Calculated properties

| Formula | Symmetry | Functional | Unit cell volume [Å³] | Number of atoms in the cell |
|---|---|---|---|---|
| monoclinic Y₂Zr₂O₇ | C2/m, #12 | HSE06 | 358.4 | 22 |